SrGa2Se4 (space group Cccm) | r²SCAN | average total dielectric constant (electronic + ionic) 9.8 | mean polar phonon frequency 25 meV | ⟨ħω_ph⟩ 18 meV
La4GaBiN (space group Cmcm) | r²SCAN+rVV10 | number of electrons in occupied 2p states per N atom 3.8 | centroid of the occupied N 2p PDOS (EF = 0) -3.42 eV
K6Co2O5 (space group P42/mnm), (110) surface, ending in K over CoO2, from the bulk band edges | r²SCAN+U (remark: The ionisation energy lies outside the usual range, so it may be wrong) | surface electron affinity (EA) -0.34 eV
Ba3In2O5Te (space group P4/mmm) | r²SCAN + SOC (remark: The undoped crystal's own electrons and holes change the coefficient by 10 μV/K or more up to 10¹⁹ per cm³ at 300 K, up to 10²⁰ at 600 K and up to 10²⁰ at 900 K, and the second set's often at heavier doping and lower temperature too. Those values, of which some even have their sign reversed, hang on the gap, and on giving electrons and holes the same relaxation time. r2SCAN usually makes a gap too narrow. HSE06 gives these bands a gap of 0.42 eV) | intrinsic electron or hole concentration at room temperature 3.9e+18 cm⁻³ | intrinsic electron or hole concentration at 600 K 1.4e+19 cm⁻³ | intrinsic electron or hole concentration at 900 K 3e+19 cm⁻³
C16H15 (space group P-1) | DD-RSH-CAM | computed E_gap 2.26 eV
Pb2P3O10 (space group Cm) | GGA-PBEsol | formation energy from the elements -1.97 eV/atom
Ca4LaTe5 (space group I4/mmm) | r²SCAN+rVV10 | Fermi-level DOS projected onto Ca 3d orbitals (per eV per Ca atom) 0.12 | Fermi-level DOS projected onto La 5d orbitals (per eV per La atom) 1.01 | Fermi-level DOS projected onto La 4f orbitals (per eV per La atom) 0.15 | Fermi-level DOS projected onto Te 5s orbitals (per eV per Te atom) 0.001 | Fermi-level DOS projected onto Te 5p orbitals (per eV per Te atom) 0.025
TiAuZn (space group P-6m2) | r²SCAN | optical absorption per unit volume of a small spherical particle in water between 400 and 700 nm 19 μm²/μm³ | optical absorption per unit volume of a small spherical particle in water between 700 and 1350 nm 4.4 μm²/μm³